Crystal	Symmetry	Method	Energy above hull (E_hull) [meV/atom]	Atomisation energy per atom [eV per atom]	Density of states at the Fermi energy [per eV per atom]	Unrenormalized Sommerfeld coefficient γ_0 [mJ/(mol K²)]	Theoretical density [g/cc]
monoclinic Ti₄Mo₂Al₃ intermetallic	C2/m	DFT (r2SCAN)	117	4.82	0.82	17.46	5.36